DFT results

DFT (r2SCAN) gives F4 Mg1 Zn1 in No. 30 a conduction-band Fröhlich electron–phonon coupling constant of 3.47, a polaron binding energy for electrons of 207 meV, an electron polaron effective mass of 1.1 m_0, an α_h of 9.18 and an average ħω_LO of 57 meV.
DFT (r2SCAN) predicts that PtPd2 in Cmcm (on the lattice of PtNi2) has an electronic density of states near the Fermi level (within about 0.2 eV) of 1.376 states/eV per atom.
r²SCAN with HSE06 band edges predicts that a Va_S center in kesterite AZTS (remark: further charges may be stable) has a zero-phonon line for electron capture in charge state +2 of 0.92 eV, an E_rel (e⁻ capture at q = +2) of 0.44 eV, an avg. phonon energy (e⁻ capture at q = +2) of 29 meV, a lower bound on the electron–phonon coupling strength (Huang–Rhys S) for electron capture at defect charge +2 of 15.2, a classical energy barrier to non-radiative electron capture by the defect in charge state +2 of 0.13 eV and a luminescence peak if a centre of charge +2 captures an electron radiatively of 0.49 eV.
hybrid DFT (HSE06) gives LaPdIn in P-62m an electronic density of states near the Fermi level (within about 0.2 eV) of 0.673 states/eV per atom.
rev-vdW-DF2 predicts that an ultrathin sheet of Pd1 Ta2 Te6 in No. 12 (1L) (remark: doubtful: it includes the strain energy of another functional's geometry) has an E_form of -0.2 eV atom⁻¹.
PET-OMAD-S (machine-learned potential) gives Al5 La1 Rh1 in No. 123 a Hill shear modulus of 57.58 GPa, a VRH-averaged elastic modulus E of 142.0 GPa, an elastic modulus C11 of 166.5 GPa, an elastic modulus C12 of 43.24 GPa, an elastic modulus C13 of 49.45 GPa and an elastic modulus C33 of 180.9 GPa.
r²SCAN+rVV10 gives hexagonal GaN(11-20) covered by cubic Ar(110) a work of separation of 0.131 J m-2, a shortest nearest-neighbor distance across the interface of 3.06 Å and a dipole potential step across the interface of -0.634 eV.
DFT (r2SCAN) gives Cu1 Ni1 S4 Sb1 in No. 74 an electron effective mass m* of 0.50 m_0.